Computed values

When cubic manganese nickel phosphide Mn3Ni20P6 [Fm-3m, no. 225] is calculated with DFT-r2SCAN, the C11 is 300 GPa, the C12 is 149 GPa and the C44 is 68.8 GPa.
We ran DFT-r2SCAN on cubic intermetallic ZrFe4Ir [F-43m, no. 216] and found that its C11 is 283 GPa, its C12 is 133 GPa and its C44 is 95.8 GPa.
When triclinic C22H16Cd2N6O8 [P-1, no. 2] is calculated with r2SCAN+rVV10, the C44 is 6.2 GPa, the C55 is 25.7 GPa, the C66 is 7.8 GPa, the C14 is -2.1 GPa, the C15 is -1.5 GPa and the C16 is -1.7 GPa.
When Cu2BS3 [Cc] is calculated with DFT-r2SCAN, the C44 is 29.6 GPa, the C55 is 43.2 GPa, the C66 is 44.3 GPa, the C15 is 16.1 GPa, the C25 is -15.7 GPa and the C35 is 1.1 GPa.
When Cu3P11 [Cm] is calculated with DFT-r2SCAN, the C11 is 125 GPa, the C12 is 36.6 GPa, the C13 is 47.3 GPa, the C22 is 169 GPa, the C23 is 24.2 GPa and the C33 is 153 GPa.
When trigonal Ni3P2S8 [P-3m1, no. 164] is calculated with r2SCAN+rVV10, the C11 is 39.3 GPa, the C12 is 13.2 GPa, the C13 is 18.6 GPa, the C33 is 29.1 GPa, the C44 is 18.6 GPa and the C14 is 2.7 GPa.
We ran DFT-r2SCAN on tetragonal intermetallic Sr2MgPd3Sn4 [P-4m2, no. 115] and found that its C11 is 104 GPa, its C12 is 38.4 GPa, its C13 is 61.6 GPa, its C33 is 102 GPa, its C44 is 24.5 GPa and its C66 is 22.9 GPa.
We ran DFT-r2SCAN on tetragonal intermetallic Y2FeGa8 [P4/mmm, no. 123] and found that its C11 is 154 GPa, its C12 is 29.7 GPa, its C13 is 45.9 GPa, its C33 is 153 GPa, its C44 is 49.4 GPa and its C66 is 45.3 GPa.
We ran DFT-r2SCAN on orthorhombic strontium calcium zinc phosphide SrCaZnP2 [Cmc21, no. 36] and found that its C44 is 25.7 GPa, its C55 is 37.3 GPa and its C66 is 37.1 GPa.
When tetragonal manganese ruthenium silicide MnRuSi2 [P4/mmm, no. 123] is calculated with DFT-r2SCAN, the C11 is 441 GPa, the C12 is 175 GPa, the C13 is 153 GPa, the C33 is 491 GPa, the C44 is 87.5 GPa and the C66 is 81.6 GPa.
We ran DFT-r2SCAN on orthorhombic calcium gold silicide CaAu4Si2 [Cmmm, no. 65] and found that its C11 is 159 GPa, its C12 is 103 GPa, its C13 is 48.3 GPa, its C22 is 154 GPa, its C23 is 102 GPa and its C33 is 146 GPa.
When triclinic C16H15AgN4O3S [P-1, no. 2] is calculated with r2SCAN+rVV10, the C24 is 2.5 GPa, the C25 is 1.2 GPa, the C26 is 0.5 GPa, the C34 is -1.0 GPa, the C35 is -2.8 GPa and the C36 is 2.8 GPa.
We ran DFT-r2SCAN on tetragonal intermetallic LaTaNbIr2 [I-4m2, no. 119] and found that its C11 is 257 GPa, its C12 is 130 GPa, its C13 is 116 GPa, its C33 is 196 GPa, its C44 is 49.9 GPa and its C66 is 69.6 GPa.
We ran r2SCAN+rVV10 on orthorhombic lanthanum bismuth telluride LaBiTe [Pnma, no. 62] and found that its C44 is 30.8 GPa, its C55 is 30.5 GPa and its C66 is 54.9 GPa.
When hexagonal intermetallic Ta2V3Rh [P63/mmc, no. 194] is calculated with DFT-r2SCAN, the C11 is 347 GPa, the C12 is 162 GPa, the C13 is 168 GPa, the C33 is 387 GPa and the C44 is 94.3 GPa.
We ran DFT-r2SCAN on orthorhombic potassium molybdenum nitride K3MoN3 [Cmcm, no. 63] and found that its C11 is 92.8 GPa, its C12 is 22.7 GPa, its C13 is 31.2 GPa, its C22 is 94.9 GPa, its C23 is 39.7 GPa and its C33 is 103 GPa.
When monoclinic intermetallic YMg5Ag6 [P2/m, no. 10] is calculated with DFT-r2SCAN, the C46 is 0.3 GPa.
We ran DFT-r2SCAN on monoclinic intermetallic TiPtCu2 [P21/m, no. 11] and found that its C11 is 289 GPa, its C12 is 112 GPa, its C13 is 133 GPa, its C22 is 285 GPa, its C23 is 111 GPa and its C33 is 286 GPa.
We ran DFT-r2SCAN on rhombohedral intermetallic YMgZn17 [R3m, no. 160] and found that its C11 is 152 GPa, its C12 is 58.3 GPa, its C13 is 54.5 GPa, its C33 is 141 GPa, its C44 is 45.7 GPa and its C14 is 2.2 GPa.
We ran DFT-r2SCAN on tetragonal barium palladium tin germanide BaPdSnGe2 [I4mm, no. 107] and found that its C11 is 109 GPa, its C12 is 54.1 GPa, its C13 is 49.6 GPa, its C33 is 107 GPa, its C44 is 37.1 GPa and its C66 is 33.2 GPa.
When SiP2S6 [R3] is calculated with r2SCAN+rVV10 and r2SCAN, the C11 is 118 GPa, the C12 is 28.9 GPa, the C13 is 0.8 GPa, the C33 is 36.8 GPa, the C44 is 7.2 GPa and the C14 is -0.8 GPa.
We ran DFT-r2SCAN on orthorhombic SrTaO2N [Pmn21, no. 31] and found that its C44 is 57.0 GPa, its C55 is 110 GPa and its C66 is 107 GPa.
When SrHg [Pm-3m] is calculated with DFT-r2SCAN, the C11 is 52.3 GPa, the C12 is 23.0 GPa and the C44 is 20.0 GPa.
We ran DFT-r2SCAN on orthorhombic intermetallic Sc3IrCu [Cmcm, no. 63] and found that its C11 is 168 GPa, its C12 is 72.1 GPa, its C13 is 61.8 GPa, its C22 is 123 GPa, its C23 is 73.0 GPa and its C33 is 167 GPa.
We ran DFT-r2SCAN on trigonal iron cobalt germanide Fe2Co3Ge [P-3m1, no. 164] and found that its C11 is 376 GPa, its C12 is 135 GPa, its C13 is 112 GPa, its C33 is 384 GPa, its C44 is 94.9 GPa and its C14 is -32.7 GPa.
When rhombohedral yttrium bismuth scandium oxide YBi2ScO6 [R3, no. 146] is calculated with DFT-r2SCAN, the C11 is 141 GPa, the C12 is 76.3 GPa, the C13 is 23.2 GPa, the C33 is 92.9 GPa, the C44 is 29.9 GPa and the C14 is 14.4 GPa.
When In2SbAs [I-42d] is calculated with r2SCAN+rVV10, the C11 is 74.1 GPa, the C12 is 41.2 GPa, the C13 is 41.4 GPa, the C33 is 73.5 GPa, the C44 is 33.7 GPa and the C66 is 33.2 GPa.
When rhombohedral terbium platinum iodide Tb7PtI12 [R-3, no. 148] is calculated with r2SCAN+rVV10, the C15 is -1.5 GPa.
When monoclinic intermetallic Mg2AgGa2Al2 [C2/m, no. 12] is calculated with DFT-r2SCAN, the C11 is 60.5 GPa, the C12 is 53.3 GPa, the C13 is 57.7 GPa, the C22 is 109 GPa, the C23 is 41.5 GPa and the C33 is 96.5 GPa.
We ran DFT-r2SCAN on hexagonal TaVGeC [P63mc, no. 186] and found that its C11 is 306 GPa, its C12 is 140 GPa, its C13 is 164 GPa, its C33 is 309 GPa and its C44 is 172 GPa.
When Fe4OF6 [P42/nmc] is calculated with r2SCAN+U, the C11 is 169 GPa, the C12 is 117 GPa, the C13 is 87.7 GPa, the C33 is 206 GPa, the C44 is 31.7 GPa and the C66 is 51.0 GPa.
We ran r2SCAN+rVV10 on β-HgO2 and found that its C11 is 244 GPa, its C12 is 75.9 GPa, its C13 is 73.9 GPa, its C22 is 71.2 GPa, its C23 is 28.6 GPa and its C33 is 73.5 GPa.